Cd4TeS3 (No. 160), holes
functional: r2SCAN + SOC
remark: The undoped crystal's own electrons and holes change the coefficient by 10 μV/K or more up to 10¹⁹ per cm³ at 300 K, up to 10¹⁹ at 600 K and up to 10²⁰ at 900 K, and the second set's often at heavier doping and lower temperature too. Those values, of which some even have their sign reversed, hang on the gap, and on giving electrons and holes the same relaxation time. r2SCAN usually makes a gap too narrow. HSE06 gives these bands a gap of 0.37 eV
S at carrier concentration 1e+18 cm⁻³ and T = 300 K: 19 μV K⁻¹
S at carrier concentration 1e+19 cm⁻³ and T = 300 K: 161 μV K⁻¹
S at carrier concentration 1e+20 cm⁻³ and T = 300 K: 47 μV K⁻¹

Mg2RhGe (No. 194)
functional: DFT (r2SCAN)
interband contribution to ε2 at 0.5 eV: 8.1
interband contribution to ε2 at 0.75 eV: 24
interband contribution to ε2 at 1 eV: 20
interband contribution to ε2 at 1.25 eV: 16
interband contribution to ε2 at 1.5 eV: 13
interband contribution to ε2 at 2 eV: 15

BiRuO4 (No. 63)
functional: DFT (r2SCAN)
elastic tensor component C11: 364 GPa
elastic tensor component C12: 76.1 GPa
elastic tensor component C13: 129 GPa
elastic tensor component C22: 192 GPa
elastic tensor component C23: 55.8 GPa
elastic tensor component C33: 219 GPa

hexagonal InGaO3 (No. 194), +1.6% biaxial strain in the (11-20) plane
functional: DFT (PBEsol)
lowest zone-centre optic mode frequency (negative when imaginary): 80.21 cm-1
κl,avg (300 K): 18.18 W/m·K
phonon thermal conductivity κph in the plane normal to c at 300 K: 19.49 W/m·K
lattice contribution to the c-axis thermal conductivity at 300 K: 15.54 W/m·K
average lattice thermal conductivity of the isotopically pure crystal at 300 K: 18.25 W/m·K